Calculated properties

crystal	space group	system	method	net magnetization [μB per atom]
Ca14Ac7P6NI28	P1	-	DFT (r2SCAN)	0.0
potassium orthovanadate (K3VO4)	Pnma	-	r²SCAN+U	0.0
SrPdSb	Pnma	-	r²SCAN+rVV10	0.0
GaMoO4	C2/m	-	DFT (r2SCAN)	0.0
NbFeGe	P-62m	-	DFT (r2SCAN)	0.0
Na2PbVCl6	R3	-	r²SCAN+U+rVV10	0.3
ordered PtSe1.5S0.5	P-3m1	-	r²SCAN+rVV10	0.0
Pu3PN3	R-3	-	DFT (r2SCAN)	1.7
Rb2NaRuF6(110)	Fm-3m	9.0 Å thin film	DFT (PBEsol)	0.1
T1-pentamolybdenum trisilicide	-	-	MS2	0.0
La6CoAu2N	P21/c	-	DFT (r2SCAN)	0.0
BaMgF6	C2/m	-	DFT (r2SCAN)	0.2